Calculated properties

At the DFT (PBE) level, TaTiGeSi3 (C2, monoclinic) shows a unit cell volume of 178.5 Å³ and a number of formula units Z of 2.
According to DFT (PBEsol), TiZrSr2O6 (C2/m, monoclinic) has a unit cell volume of 254.5 Å³ and a number of formula units Z of 2.